[DFT-r2SCAN] B19 MoIr (Pmma), -2% biaxial strain in the (001) plane (remark: without LO-TO splitting): highest optical phonon frequency at Γ = 225 1/cm
[r2SCAN+rVV10] Ba3O (Cmme) (remark: has imaginary modes; without LO-TO splitting): highest optical phonon frequency at Γ = 409 1/cm
[PET-MAD-S 1.6 (machine-learned potential)] Sr3GeN3 (R-3) (remark: without LO-TO splitting): highest optical phonon frequency at Γ = 577 1/cm
[MACE-MPA-0 (machine-learned potential)] Zr4Ta4HgAu3 (I4mm) (remark: without LO-TO splitting): highest optical phonon frequency at Γ = 176 1/cm
[DFT (LDA)] MoTeSe (Pmn2_1) (remark: without LO-TO splitting): highest optical phonon frequency at Γ = 250 1/cm
[DFT-r2SCAN] AlCrRhO6 (P42nm) (remark: without LO-TO splitting): highest optical phonon frequency at Γ = 753 1/cm
[rigid-ion Morse (force field)] BaCa2ZnSnSiO8 (P3) (remark: without LO-TO splitting): highest optical phonon frequency at Γ = 885 1/cm
[DFT-r2SCAN] SrLaCo (Cmcm) (remark: without LO-TO splitting): highest optical phonon frequency at Γ = 225 1/cm
[DFT-r2SCAN] NiRhF6 (R-3), biaxially strained by -1.2% in the (0001) plane (remark: without LO-TO splitting): highest optical phonon frequency at Γ = 569 1/cm
[DFT-HSE06] Ag2ZnSiS4 (I-4), uniaxially strained by +1.6% along [110], zero transverse strain (remark: without LO-TO splitting): highest optical phonon frequency at Γ = 498 1/cm
[DFT-r2SCAN] Co2MnGe (Fm-3m) (remark: without LO-TO splitting): highest optical phonon frequency at Γ = 282 1/cm
[DFT-PBEsol] Fe6Co (R-3m) (remark: without LO-TO splitting): highest optical phonon frequency at Γ = 305 1/cm
[r2SCAN+rVV10] AgIn2AsS2 (I-4m2) (remark: without LO-TO splitting): highest optical phonon frequency at Γ = 299 1/cm
[DFT-HSE06] NbAl2 (P6/mmm) (remark: without LO-TO splitting): highest optical phonon frequency at Γ = 376 1/cm
[r2SCAN+D3(BJ)] ordered Ta3Te1.5S0.5 (Amm2), -2% uniaxial strain parallel to [010] (remark: without LO-TO splitting): highest optical phonon frequency at Γ = 303 1/cm
[DFT-HSE06] TaPd (P4/nmm), biaxially strained by +3% in the (001) plane (remark: without LO-TO splitting): highest optical phonon frequency at Γ = 190 1/cm